Calculated properties

## AlB2-type TaB2
r2SCAN+rVV10 results
unit cell volume: 27.34 Å³
number of formula units Z: 1

## trigonal Sn2GeSeTe2 (space group P3m1, #156)
DFT (PBEsol) results
unit cell volume (Z = 1): 167.4 Å³